DFT results

Calculations on Ag2SiS3 in P21/c with hybrid DFT (HSE06) yield a calculated band gap of 2.53 eV.

Calculations on the Y/AlGaN2(0001) metal-semiconductor junction with DFT (r2SCAN) yield an interface energy of -2.70 J/m².

Calculations on orthorhombic AlGd2SbO7 in Imma, orthorhombic with hybrid DFT (HSE06) yield a calculated least direct gap of 4.55 eV and a calculated band gap with spin-orbit coupling of 4.34 eV.

With DFT (r2SCAN), we obtain for cubic molybdenum zinc carbide Mo3Zn3C in Fd-3m, cubic an elastic constant (C11) of 396 GPa, an elastic constant (C12) of 138 GPa and an elastic constant (C44) of 136 GPa.

With r2SCAN+rVV10, we obtain for orthorhombic cesium mercury plutonium chloride Cs2HgPuCl6 in Pmmn, orthorhombic a calculated least direct gap of 0.66 eV and a calculated band gap with spin-orbit coupling of 0.63 eV.

With r2SCAN with HSE06 band edges, we obtain for the Mg/SiGe(001) metal-semiconductor junction an electron barrier of 0.336 eV and a hole barrier of 0.698 eV.

With DFT (r2SCAN), we obtain for trigonal yttrium silver selenide YAg3Se3 in P-31m, trigonal a distance to the next valence band of 0.00 eV.

With DFT (r2SCAN), we obtain for orthorhombic manganese palladium arsenide MnPdAs in Pnma, orthorhombic a bulk modulus of 116 GPa.

Calculations on Ge on Al's site in RuAl2 in Fddd with r2SCAN with HSE06 band edges yield a transition level above valence band (+1/0) of 0.58 eV and a transition level below conduction band (+1/0) of 0.01 eV.

Calculations on Sr3NbV2O9 in P2 with r2SCAN+U shifted to the HSE06 gap yield a refractive index at long wavelengths of 2.58, an electronic permittivity of 6.67, a birefringence at long wavelengths of 0.118, a birefringence at 589 nm of 0.798 and an onset of direct absorption at 1 per μm of 1.76 eV.

Calculations on a Sb2TeSe2(0001) (R3m)/CsAuCl3(112) (I4/mmm) junction with r2SCAN+rVV10 with HSE06 band edges yield a valence offset (film less substrate) of 0.56 eV.

Calculations on monoclinic Re-Ru-Os-Ir compound Re2Ru3Os2Ir5 in Pm, monoclinic with DFT (r2SCAN) yield a formation energy of -0.15 eV per atom.